Simulation summary

Task: estimate the r2SCAN meta-GGA result for tetragonal NiCa2N2 (#139) (for T = 300 K).
Answer: lattice thermal conductivity κL 14 W/m-K, phonon thermal conductivity of the isotopically pure crystal 15 W/m-K, lattice thermal conductivity κL for 100 nm grains 9.7 W/m-K, lattice contribution to the thermal diffusivity 6.4 mm²/s, constant-volume heat capacity 2.23 MJ/(m³ K) and heat-capacity-weighted phonon–phonon linewidth in per cent of frequency 1.1

Task: estimate the r2SCAN+rVV10 result for a (10-13)-oriented trigonal InSiTe3 surface (#162) (top layer Te, then Te, SiTe, In, Te and Te, from the bulk band edges).
Answer: surface EA 4.72 eV

Task: estimate the r2SCAN+rVV10 with HSE06 band edges result for F-43m ZnTe(110) on Pmn21 Cu2ZnSiS4(010).
Answer: band offset VBM(ZnTe) − VBM(Cu2ZnSiS4) 0.484 eV and band offset CBM(ZnTe) − CBM(Cu2ZnSiS4) -0.182 eV

Q: What does r2SCAN+U give for triclinic MnTi5P6O24 (#1)?
A: The E above hull is 56 meV per atom and the theoretical density is 3.23 g/cc.

Task: estimate the r2SCAN meta-GGA result for orthorhombic GePb3C3Sn (#38).
Answer: frequency of the lowest Γ-point optical mode (negative values denote imaginary frequencies) 30.92 cm⁻¹

Q: What does PET-OMAD-S (machine-learned potential) give for TiVW2N4 (Amm2) (remark: without LO-TO splitting)?
A: The highest phonon wavenumber at q = 0 (without LO–TO splitting) is 661 cm⁻¹.

Task: estimate the r2SCAN+rVV10 result for orthorhombic BiO4N (#54).
Answer: electron effective mass along the c axis 0.97 m_0, effective electron mass in the b direction 2.3 m_0 and electron effective mass along a 2.9 m_0

Q: What does r2SCAN meta-GGA give for Hf3Ti3CoTe2 (P-62m)?
A: The ħω_p is 2.41 eV, the root mean square (RMS) electron velocity on the Fermi surface is 2.74 ×10⁵ m/s, the resistivity–mean free path product (ρλ) is 24.4 ×10⁻¹⁶ Ω m², the minimum plasma frequency is 1.25 eV, the maximum Drude plasma frequency is 3.78 eV and the ρλ product along the best axis is 10.2 ×10⁻¹⁶ Ω m².

Task: estimate the r2SCAN meta-GGA result for orthorhombic Ag10YSr (#47).
Answer: Im ε_inter at ħω = 3 eV 3.3 and Im ε_inter at ħω = 5 eV 4.6

Task: estimate the r2SCAN+rVV10 result for Sr4Bi2O (I4mm).
Answer: effective hole mass parallel to the ab plane 0.29 m_0 and hole effective mass along c 1.6 m_0

Task: estimate the HSE06 hybrid DFT result for CuInZrTe3 (P21/m).
Answer: computed direct band gap 0.45 eV, computed energy gap including spin-orbit interaction 0.16 eV and computed smallest direct gap including spin–orbit coupling (SOC) 0.39 eV

Task: estimate the r2SCAN with HSE06 band edges result for a vacant F site in orthorhombic BaCa2C2O6F2 (#63) (remark: further charges may be stable).
Answer: number of unpaired electrons (q = +1) 0.00, number of unpaired electrons (q = 0) 1 and number of unpaired electrons (q = -1) 0.00